Computed values

Sn7C2Si5 in R3m
functional: BEEF-vdW
electronic density of states near the Fermi level (within about 0.4 eV): 0.173 states/eV per atom

tetragonal YC$_{2}$
functional: HSE06
electronic density of states near the Fermi level (within about 0.4 eV): 0.222 states/eV per atom

VHf3S4Te4 in P3m1
functional: r2SCAN
remark: doubtful: the cell's symmetry or starting geometry may have kept it from a lower structure
electronic density of states near the Fermi level (within about 0.4 eV): 0.322 states/eV per atom
spin polarization P close to the Fermi level: 39.38 %
largest single-site spin moment (m$_{max}$): 1.580 Bohr magnetons

Sc$_{3}$HfC$_{2}$S$_{2}$ in P3m1, neutral C-site vacancy (next to 3 Hf and 3 Sc), 32-atom supercell
functional: MS-PBEl
electronic density of states near the Fermi level (within about 0.4 eV): 0.276 states/eV per atom

Ba$_{2}$CoZnN in P4/mmm, Mg substitutional on Co, 1/6 substitution
functional: optB88-vdW
electronic density of states near the Fermi level (within about 0.4 eV): 0.669 states/eV per atom

Sc2Cu2Si3 in P21/m, neutral Cu-on-Sc antisite (9-fold site), 28-atom cell
functional: HSE12s
electronic density of states near the Fermi level (within about 0.4 eV): 0.190 states/eV per atom

PdAgF$_{6}$ in P$\bar{1}$
functional: HSE06
remark: doubtful: the average over energy may be far from the value at the Fermi level itself, and can even change the other way
electronic density of states near the Fermi level (within about 0.4 eV): 0.333 states/eV per atom

Ta2MoPd in P4/mmm
functional: HSE06
electronic density of states near the Fermi level (within about 0.4 eV): 0.646 states/eV per atom

Ti$_{2}$Pt$_{2}$Cu$_{2}$InAl in P$\bar{4}$m2, Nb substitutional on Ti (14-fold site), 1/8 substitution
functional: PBEsol
electronic density of states near the Fermi level (within about 0.4 eV): 0.397 states/eV per atom

InAlWS$_{6}$ in P$\bar{3}$1c
functional: PBEsol
electronic density of states near the Fermi level (within about 0.4 eV): 0.317 states/eV per atom

CoSn$_{2}$ in I4/mcm
functional: LDA
electronic density of states near the Fermi level (within about 0.4 eV): 0.533 states/eV per atom

Cd$_{6}$SnS$_{3}$Se$_{4}$ in Cm
functional: BLYP
electronic density of states near the Fermi level (within about 0.4 eV): 0.075 states/eV per atom

Pt$_{6}$MgAl in Fm$\bar{3}$m
functional: r2SCAN-L
electronic density of states near the Fermi level (within about 0.4 eV): 0.711 states/eV per atom

Li$_{3}$CdSc$_{8}$Ni$_{4}$ in I4/mmm
functional: PBEsol
electronic density of states near the Fermi level (within about 0.4 eV): 0.853 states/eV per atom

ScNiSn in F-43m
functional: r2SCAN
electronic density of states near the Fermi level (within about 0.4 eV): 0.894 states/eV per atom

HfZr$_{5}$C$_{6}$ in C2/m, biaxially strained by +1.5% in the (100) plane
functional: PBEsol
electronic density of states near the Fermi level (within about 0.4 eV): 0.162 states/eV per atom
E$_{strain}$: 8.185 meV per atom
mean biaxial stress (tension positive): 7.192 GPa